PtAlO$_{2}$ [#166]
functional: DFT-r2SCAN
absorptive part of the interband relative permittivity at 0.5 eV: 14
absorptive part of the interband relative permittivity at 0.75 eV: 9.6
absorptive part of the interband relative permittivity at 1 eV: 6.8
absorptive part of the interband relative permittivity at 1.25 eV: 5.0
absorptive part of the interband relative permittivity at 1.5 eV: 4.0
absorptive part of the interband relative permittivity at 2 eV: 3.2

Sr$_{2}$Ca(BO$_{3}$)$_{2}$ [#166], self-trapped hole
functional: DFT-r2SCAN
remark: The perfect crystal gains by a distortion that a defect or a carrier set off in another calculation, so it is probably unstable at 0 K, and these numbers are for the undistorted form
trapping energy: 0.46 eV
energy level above the valence band maximum: 1.73 eV
energy cost of the lattice distortion: 1.27 eV

B20 CoSi
functional: DFT-r2SCAN
transport spin polarisation P$_{t}$ (negative for minority spin): 0.00 %
smallest principal plasma frequency: 0.88 eV
intraband plasma frequency maximised over crystal directions: 0.88 eV
ρλ figure of merit: 114.2 10⁻¹⁶ Ω m²
product of bulk resistivity and mean free path along the most favourable axis: 114.2 10⁻¹⁶ Ω m²
ρ$_{0λ}$ along the worst transport axis: 114.2 10⁻¹⁶ Ω m²

CeAgCd$_{2}$ [#225]
functional: DFT-r2SCAN
density of electronic states at ε$_{F}$: 0.46 per eV per atom

Zn$_{2}$Sn$_{2}$Sb$_{3}$As [#5]
functional: r2SCAN+rVV10
magnetic moment: 0.0 Bohr magnetons per atom

KNCO [R3m]
functional: DFT-r2SCAN
ΔE$_{f}$: -1.1 eV per atom

MgC$_{2}$O$_{4}$ [#14]
functional: DFT-r2SCAN
Mg-site V$_{zz}$: -2.61 ×10²¹ V/m²
asymmetry parameter of the electric field gradient at Mg: 0.39
Mg NQCC (absolute value): 12.5 MHz
frequency of the uppermost Mg NQR line: 3.66 MHz
C-site V$_{zz}$: 4.09 ×10²¹ V/m²
asymmetry parameter of the electric field gradient at C: 0.35

Mn$_{2}$Ga$_{3}$ [#164]
functional: DFT-r2SCAN
normalized volume derivative of the magnetic moment, (V/M)(dM/dV): 0.72
bulk modulus: 80.3 GPa

indium-gallium-zinc-oxygen glass (14.3 at.% In, 14.3 at.% Ga, 14.3 at.% Zn and 57.1 at.% O), carbon interstitial (C$_{\mathrm{i}}$), mean value for the sites sampled
functional: DFT-HSE06
remark: this method missed its lab check; a learned potential made the glass; only 1 of 6 sites gave a value
+1 → +2 charge transition level above the valence band top, atoms fixed in the relaxed structure of charge state +1: 0.45 eV
E$_{c}$ − E$_{vert}$(+1→+2): 2.25 eV

TaMoN(001)/Ti$_{9}$Se$_{2}$(010)
functional: r2SCAN+rVV10
ideal work of separation (W$_{sep}$): 2.14 J/m^2
shortest interfacial contact distance: 2.13 Å
work function of TaMoN minus that of Ti$_{9}$Se$_{2}$: -1.35 eV

BaCe2MnN4 [Cmcm]
functional: DFT-r2SCAN
n(Ba 5p) per atom summed over filled states: 5.9
occupied Ba 5p band centre relative to the VBM: -13.28 eV
n(Ce 5d) per atom summed over filled states: 1.7
occupied Ce 5d band centre relative to the VBM: -3.00 eV
n(Ce 4f) per atom summed over filled states: 0.9
occupied Ce 4f band centre relative to the VBM: -1.61 eV

Ba$_{3}$Pt$_{4}$Sb$_{4}$ [#71]
functional: r2SCAN+rVV10
absorptive part of the interband relative permittivity at 3 eV: 8.2
absorptive part of the interband relative permittivity at 5 eV: 6.9

(H$_{3}$O)$_{2}$TiF$_{6}$(10$\bar{1}$0) slab [#150]
functional: r2SCAN+rVV10
surface IP: 9.5 eV

MnScF$_{6}$ [#15]
functional: r2SCAN+U
remark: not an altermagnet
transport spin polarization for the optimal current direction: 0.00 %
max. AM spin splitting: 0.00 eV
average altermagnetic spin splitting: 0.000 eV

Zr$_{0.37}$Y$_{0.33}$La$_{0.3}$O$_{x}$ glass
functional: r2SCAN+rVV10
remark: a learned potential made the glass
mass density: 5.607 g/cm^3
modulus of elasticity in tension: 115.838 GPa
⟨CN_cation⟩: 6.425
average bond distance: 2.294 Å
per-atom formation energy: -3.750 eV per atom

ScSbS$_{3}$ [#11], at 600 kelvin
functional: r2SCAN+rVV10
median phonon mean free path for heat conduction: 30 nm
median group velocity of heat-carrying phonons: 2.4 km/s
κ-weighted median phonon relaxation time: 12 ps

Ti$_{3}$Mg$_{5}$ [#47]
functional: LDA+SOC
magnetic moment: 0.0 Bohr magnetons per atom

CuHg$_{2}$AlS$_{4}$ [#121]
functional: r2SCAN+SOC
ΔE$_{f}$: -0.6 eV per atom

trigonal Ge$_{2}$Sb$_{2}$Te$_{5}$
functional: G₀W₀@HSE06 with spin-orbit coupling
E$_{inv}$ (G0W0, negative for inverted bands): -0.70 eV
G₀W₀ margin of the topological class: 0.70 eV

Sn$_{2}$SiF$_{8}$ [#12], holes
functional: r2SCAN + spin-orbit coupling
maximum PF/τ at 300 K: 18 ×10¹⁰ W/(m K² s)
maximum PF/τ at 600 K: 21 ×10¹⁰ W/(m K² s)
maximum PF/τ at 900 K: 19 ×10¹⁰ W/(m K² s)

Sr2AuBi, (110) film, about 8 Å thick, with As for the outermost Bi
functional: DFT (LDA)
EA: 3.1 eV

AgScSe2 [P-3m1], Sc on Ag's site, in the growth that favours it most
functional: r2SCAN with HSE06 band edges
remark: further charges may be stable
charge-state +2 formation energy (E$_{F}$ at the VB maximum): -0.11 eV
charge-state +1 formation energy (E$_{F}$ at the VB maximum): 0.99 eV

YAl$_{3}$O$_{6}$ [#146], +0.75% strain applied along the [0001] axis
functional: HISS
calculated band-gap energy: 8.2 eV

Sr$_{3}$Ga$_{2}$SnSi [#44]
functional: DFT-r2SCAN
n(Ga 4s) per atom summed over filled states: 1.2
gallium 4s band centre (filled states only, Fermi level at zero): -6.91 eV
n(Ga 4p) per atom summed over filled states: 2.6
gallium 4p band centre (filled states only, Fermi level at zero): -2.75 eV
n(Sn 5s) per atom summed over filled states: 1.4
tin 5s band centre (filled states only, Fermi level at zero): -7.40 eV